* Ta3SiC2 (space group P6_3/mmc, no. 194), (0001) slab, top layer Ta, then C and, on the other side, top layer Si, then Ta: r²SCAN averaged surface energy E_surf 2.58 J/m2, isotropic part of the mean tensile surface stress 4.5 N/m
* γ′-trinickel aluminide (space group Pm-3m, no. 221), (110) slab, top layer 2 Ni, then NiAl and, on the other side, top layer NiAl, then 2 Ni: r²SCAN averaged surface energy E_surf 2.51 J/m2, isotropic part of the mean tensile surface stress 1.6 N/m
* Sc3Mn3Al7Si5 (space group P6_3/mmc, no. 194), (0001) slab, top layer 3 Al, then Si and, on the other side, top layer Sc3AlSi3, then 3 Al: r²SCAN averaged surface energy E_surf 1.66 J/m2, isotropic part of the mean tensile surface stress 0.9 N/m
* Ba3Rh2RuO9 (space group R3m), (10-11) surface, ending in Ba over O, 2 O and Rh and, on the other side, ending in BaO over Ba, O, 2 O and Ru: r²SCAN averaged surface energy E_surf 0.83 J/m2, isotropic part of the mean tensile surface stress 0.4 N/m